Simulation summary

[r2SCAN+U] hexagonal Cs2NiPdCl6 (P-6m2, hexagonal): total spin moment = 0.00 μB/formula unit
[v2-sregTM] triclinic Ca2AlCoO5 (P1, triclinic) (remark: not the ground state): total spin moment = 3.00 μB/formula unit
[r²SCAN] V3Ni2Ge (Fd-3m): magnetic moment = 5.21 μB per formula unit
[GGA-PBE] rhombohedral Lu2(CN2)3 (R32, rhombohedral): magnetic moment = 0.00 μB per formula unit